Computed values

With PBEsol+DMFT, we obtain for MnIr5 (Pm) (at p = 4 GPa) a linear specific heat coefficient γ of 26.226 mJ/(mol K²).
Calculations on Co4Rh3 (R3m) with PBEsol+DMFT yield a linear specific heat coefficient γ of 73.50 mJ/(mol K²).